Computed values

| formula | space group | theory | calculated energy gap [eV] |
|---|---|---|---|
| CoP2O7 | P-1 | HSE | 2.29 |